{"formula": "LaAuGe", "sg": "P63mc, #186", "xc": "DFT-r2SCAN", "La-projected mean phonon frequency [1/cm]": 96, "Au-projected mean phonon frequency [1/cm]": 80, "Ge-projected mean phonon frequency [1/cm]": 148}